Ca3N2 [P-3m1] by r²SCAN with spin–orbit coupling → SOC-induced valence-band spin splitting 0.00 meV, valence-band linear Rashba/Dresselhaus spin-splitting coefficient 0.00 eV Å, spin splitting Δ$_{CB}$ 0.00 meV, CB spin-splitting coefficient α 0.00 eV Å
tetragonal CuRuYSi$_{2}$ [I-4m2] by r²SCAN → ρλ figure of merit along the worst transport axis 17.5 ×10⁻¹⁶ Ω m²
monoclinic TaS$_{5}$ [P2$_{1}$/m], p-type transport by r²SCAN with spin–orbit coupling (remark: The undoped crystal's own electrons and holes change the coefficient by 10 μV/K or more up to 10²¹ per cm³ at 300 K, up to 10²¹ at 600 K and up to 10²¹ at 900 K, and the second set's often at heavier doping and lower temperature too. Those values, of which some even have their sign reversed, hang on the overlap, and on giving electrons and holes the same relaxation time. r2SCAN can close a real gap. HSE06 gives these bands no gap) → thermoelectric power at 300 K and a carrier density of 1e+18 cm⁻³ -6 μV K⁻¹, thermoelectric power at 300 K and a carrier density of 1e+19 cm⁻³ -6 μV K⁻¹, thermoelectric power at 300 K and a carrier density of 1e+21 cm⁻³ -9 μV K⁻¹
orthorhombic Zn$_{2}$Pd [Cmcm] by r²SCAN → Pd 4d projected DOS at the Fermi level (states/eV per Pd atom) 0.13, Zn 3d projected DOS at the Fermi level (states/eV per Zn atom) 0.006
P4/mmm SrNb4O6(001) on I-4m2 KGa3(112) by r²SCAN+rVV10 (remark: this method failed a lab check: work of separation) → work of interfacial separation 1.17 J/m2
orthorhombic MgGeN2 [Pna21] by r²SCAN → slope of the VB edge energy vs. temperature at T = 300 K in a fixed cell 0.23 meV/K, zero-point renormalization of the valence band maximum at fixed lattice parameters 158 meV, VBM renormalization at 300 K without thermal expansion 193 meV
Ba2Ti5O9 [P4/mmm] by r²SCAN+rVV10 → ρ$_{calc}$ 5.61 g cm⁻³, formation energy ΔE$_{cp}$ relative to the most competing phases 46 meV/atom, energy of cohesion 6.63 eV/atom, N(E$_{F}$) 0.23 per eV per atom
rhombohedral C3H12TlN [R3m], pressurized to 3 GPa by PBEsol+D3(BJ)+SOC → mean atomic volume 8.1 Å^3/atom